Computed values

| crystal | space group | case | functional | remark | result | experiment |
|---|---|---|---|---|---|---|
| Sm3Tl5 | Cmcm | - | r²SCAN | 4f levels left out | DOS at E_F 0.50 per eV per atom; bare Sommerfeld coefficient 9.36 mJ/(mol K²); theoretical density 11.08 g/cc; density of states at the Fermi level with spin-orbit coupling 0.48 per eV per atom | - |
| LaRe2Si2 | Imma | - | r²SCAN | - | E_hull 0.0 meV per atom; cohesive energy 6.26 eV atom⁻¹; DOS at E_F 0.31 per eV per atom; bare Sommerfeld coefficient 3.70 mJ/(mol K²); theoretical density 10.17 g/cc; DFT+SOC formation energy -0.569 eV atom⁻¹ | density = 10.42 g/cm³ (single crystal, X-ray density, X-ray diffraction) |
| BaPt2O4 | I4_1/a | - | r²SCAN | - | E_hull 37 meV per atom; cohesive energy 4.92 eV atom⁻¹; DOS at E_F 0.48 per eV per atom; bare Sommerfeld coefficient 7.98 mJ/(mol K²); theoretical density 9.50 g/cc; DFT+SOC formation energy -1.408 eV atom⁻¹ | - |
| Y2AlTe | Cmcm | - | r2SCAN, harmonic | - | r2SCAN first phonon gap ω_top/ω_bottom (no gap = 1) 1.15; r2SCAN-calculated energy of zero-point motion 27.7 meV per atom; phonon entropy at 298 K calculated with r2SCAN 145.6 J/(mol K) | - |
| NbNiSi2 | P4/nmm | - | PBEsol+DMFT | - | linear specific heat coefficient γ 12.552 mJ/(mol K²) | - |
| InIrO | R-3 | - | PET-MAD, harmonic, on a structure that the potential relaxed and DFT didn't | - | MLIP ratio of the top to the bottom of the first phonon gap (1 if gapless) 1.04; zero-point vibrational energy (ZPVE) from a machine-learning interatomic potential 43.1 meV per atom; vibrational entropy at 298 K from a machine-learning potential 89.1 J/(mol K) | - |
| Ni2Se3 | R-3m | - | PBEsol+DMFT | - | linear specific heat coefficient γ 8.355 mJ/(mol K²) | - |
| RbKS | Pnma | - | r2SCAN+rVV10 | - | C_V at 50 K 35.7 J/(mol K); C_V at 100 K 58.5 J/(mol K); C_V at 200 K 69.9 J/(mol K); C_V at 298 K 72.6 J/(mol K); C_V at 600 K 74.1 J/(mol K); C_V at 1000 K 74.7 J/(mol K) | - |
| YSc2Rh4Zn | R-3m | - | r²SCAN | - | E_hull 42 meV per atom; cohesive energy 5.30 eV atom⁻¹; DOS at E_F 0.27 per eV per atom; bare Sommerfeld coefficient 5.12 mJ/(mol K²); theoretical density 8.26 g/cc | - |
| Cs3OCl | Pnma | - | r2SCAN+rVV10 | - | vibrational contribution to the entropy at 50 K 57.0 J/(mol K); vibrational contribution to the entropy at 100 K 119.0 J/(mol K); vibrational contribution to the entropy at 200 K 196.0 J/(mol K); vibrational contribution to the entropy at 298 K 244.0 J/(mol K); vibrational contribution to the entropy at 600 K 330.0 J/(mol K); vibrational contribution to the entropy at 1000 K 393.0 J/(mol K) | - |
| Zr2V3Ir (10-10) | P6_3/mmc | 4.4 Å thick | PBEsol+DMFT | - | linear specific heat coefficient γ 33.042 mJ/(mol K²) | - |
| Hg2RhV2S6 | C2/m | - | r2SCAN+rVV10 | - | E_hull 122 meV per atom; cohesive energy 3.91 eV atom⁻¹; DOS at E_F 0.33 per eV per atom; bare Sommerfeld coefficient 8.6 mJ/(mol K²); theoretical density 5.54 g/cc; DFT+SOC formation energy -0.661 eV atom⁻¹ | - |
| W2VSi6 | C222 | - | PBEsol+DMFT | - | linear specific heat coefficient γ 6.093 mJ/(mol K²) | - |
| HfZr3CN3 | Pm-3m | - | PET-OMAD-S (machine-learned potential) | - | softest optical mode frequency at q = 0 (negative if unstable) 156.9 1/cm; direction-averaged CLTE at room temperature 6.452 ppm/K; Grüneisen constant γ at room temperature 1.692; isobaric heat capacity C_p at room temperature 156.16 J/(mol K); 298.15 K entropy 151.84 J/(mol K) | - |
| Ni3P | Cmcm | - | r²SCAN | - | electron-phonon coupling strength 0.17; Σλ_ν/λ for the three lowest phonon branches (ν = 1–3) 29 %; critical temperature for superconductivity 0.00 K; T_c^aniso 0.00 K; phonon-enhanced Sommerfeld coefficient 4.3 mJ/(K² mol of formula units); D(E_F) including both spins 0.39 per eV per atom | Ni3P (I-4): Sommerfeld coefficient = 5.76 mJ/(mol K²) (single crystal) |
| Sr2Pd4In3Sb | P-4m2 | - | r²SCAN | - | E_hull 83 meV per atom; cohesive energy 3.68 eV atom⁻¹; DOS at E_F 0.37 per eV per atom; bare Sommerfeld coefficient 8.7 mJ/(mol K²); theoretical density 7.53 g/cc; DFT+SOC formation energy -0.708 eV atom⁻¹ | - |